Simulation summary

Within r²SCAN, Mn2Co2NiPtGa2 (P-4m2) is found to have a wavelength of the dip in reflectivity of 460 nm and a reflectance at the dip of 43 %.